Computed values

Compound & Symmetry & Case & Method & Calculated band gap [eV] \\
\hline
NiMn$_3$Ta$_2$ & P6$_3$/mmc & - & HSEsol & 0.0 \\
C$_6$H$_8$Cl$_2$N$_2$Ni & P2/c & at 3 GPa & HSE06 & 3.6 \\
SnIn$_5$Sb$_3$Te & P1 & -3.6% uniaxial strain along [010], other dimensions held & HSE06 & 0.3 \\
Zn$_4$Au$_2$Rh & I4/mmm & - & PBEsol & 0.0 \\
Sn$_2$CaK$_2$S$_4$ & C2/m & - & HSE06 & 1.6 \\
RhCu$_2$F$_6$ & Pnnm & - & r2SCAN & 0.0 \\
Zn$_2$MnP$_2$O$_8$ & P2$_1$/c & - & HSE06 & 4.4 \\
Ir$_2$Cr$_2$C & R-3m & - & r2SCAN & 0.0 \\